formula	space group	method	result
wurtzite GaAs	P63mc	GFN1-xTB (tight binding)	cell volume 96.31 Å³; number of formula units Z 2; volume per atom 24.08 Å³
Cu2In	I4/mmm	SOGGA11	cell volume (Z = 2) 96.72 Å³